First-principles data

crystal; symmetry; functional; result
DyFe6Al6; Immm; PBE; "unit cell volume (26 atoms) 365.8 Å³; volume per atom 14.07 Å³"
NaGaPH; P3m1; r2SCAN; "unit cell volume 68.77 Å³; number of atoms in the cell 4"
NiVF8; P2/c; r²SCAN+U; "unit cell volume 250.4 Å³; number of atoms in the cell 20; volume per atom 12.52 Å³"
Ta2BeCo3; R-3m; HSE06; conventional cell volume (hexagonal axes, 18 atoms) 214.4 Å³
YPd2B; P6_222; r2SCAN; "volume of the unit cell 194.2 Å³; number of atoms in the cell 12"
RhInSn; Ima2; HSE06; "volume of the unit cell 235.4 Å³; number of formula units Z 4; volume per atom 19.62 Å³"
BiCl3; Pm-3m; PBEsol; conventional cell volume (4 atoms) 154.2 Å³
Ag2MgSnSe2Te2; C2; optPBE-vdW; "unit-cell volume 504.9 Å³; number of formula units Z 2; volume per atom 31.55 Å³"
C3Te2; Cmce; r²SCAN+D3(BJ); "volume of the conventional unit cell 517.1 Å³; number of formula units Z 4; volume per atom 25.86 Å³"
As4SO7; P-1; r²SCAN+D3(BJ); unit cell volume (Z = 2) 388.3 Å³
WGeSi; I4mm; PBE; unit cell volume (6 atoms) 87.24 Å³
NaHgI3; C2/m; r2SCAN; "volume of the unit cell (Z = 4) 812.0 Å³; volume per atom 40.60 Å³"